PrMn2Si2 (praseodymium manganese silicide) (I4/mmm), (101) slab, top layer Pr, then Mn and, on the other side, top layer Mn, then Si by r²SCAN => average surface energy 1.63 J m-2, mean tensile surface stress τ (in-plane average) 0.5 N/m
Ca2Mn3CuGe4 (calcium manganese copper germanide) (P-4m2), (101) slab, top layer 2 Ca, then MnCu and, on the other side, top layer 2 Mn, then 2 Ge by r²SCAN => average surface energy 1.24 J m-2, mean tensile surface stress τ (in-plane average) 0.2 N/m
La4Au3Ge (lanthanum gold germanide) (Pmm2), (001) slab, top layer La, then Au and Au and, on the other side, top layer La, then Au and Ge by r²SCAN => average surface energy 0.71 J m-2, mean tensile surface stress τ (in-plane average) 1.2 N/m
LaMg4Cu (P-62m), (11-20) surface, ending in half a plane of Mg over Mg and 2 Mg and, on the other side, ending in half a plane of Mg over 2 La by r²SCAN => average surface energy 0.94 J m-2, mean tensile surface stress τ (in-plane average) 0.5 N/m